Calculated properties

| compound | symmetry | functional | reflectance at 450 nm [%] | reflectance at 550 nm [%] | reflectance at 633 nm [%] | reflectance at 650 nm [%] |
|---|---|---|---|---|---|---|
| Y₈GeSe₃S₄ | R3̄m | r²SCAN | 21 | 27 | 37 | 43 |
| La₂RhIr | P2₁/m | r²SCAN | 56 | 59 | 59 | 59 |
| ZrMn2Ge2 | I4/mmm | r²SCAN | 45 | 50 | 51 | 51 |
| Sr₂PdGa₇ | P4̄m2 | r²SCAN | 58 | 61 | 57 | 56 |